First-principles data

GdCuO2 (space group P63/mmc, hexagonal), -2% (0001) biaxial strain; rigid-ion Morse (force field) (remark: doubtful: it relaxed to a cell whose proportions differ from the given one's by over 8%; without LO-TO splitting); maximum zone-center phonon frequency (no LO-TO splitting): 785 cm-1
Ba3Si2As4 (space group C2/c, monoclinic), silicon-site vacancy; HSE06 hybrid DFT (remark: further charges may be stable); (2+/0) CTL above the VBM: 0.96 eV; (2+/0) CTL below the CBM: 0.36 eV
amorphous (HfO2)0.53(ZrO2)0.47; r2SCAN meta-GGA (remark: a learned potential made the glass); dielectric constant κ (static): 21.931
CaCu (space group Pm-3m, cubic); r2SCAN meta-GGA (remark: doubtful: two programs disagree under PBEsol); λep: 0.462
Co3RuGa4 (space group I4/mmm, tetragonal); DFT (PBEsol); magnetization M: 0.0 μ_B/atom
I-42d AgInS2(101) on P63/mmc MoSe2(0001); r2SCAN+rVV10; ideal work of separation: 0.27 J m-2; shortest interatomic distance across the interface: 3.09 Å; interfacial dipole energy: 0.21 eV
CdGeN2 (space group Pna21), Cd vacancy, in equilibrium with the phases into which the crystal would decompose; r2SCAN with HSE06 band edges; ΔEf(q = +4) with the Fermi energy at the VBM: 2.24 eV; ΔEf(q = +2) with the Fermi energy at the VBM: 3.28 eV; ΔEf(q = -1) with the Fermi energy at the VBM: 5.48 eV; ΔEf(q = -2) with the Fermi energy at the VBM: 6.85 eV
GdIrI6 (space group C2, monoclinic); r2SCAN+rVV10; m*e (∥ layers): 2.8 mₑ; DOS effective mass md* of the conduction band: 3.7 mₑ; Nc at room temperature: 1.8e+20 cm^-3; splitting between the lowest CB and the next like-spin CB: 0.07 eV; separation between the spin-up and spin-down conduction band minima: 0.04 eV; effective mass of a hole (m*h): 1.7 mₑ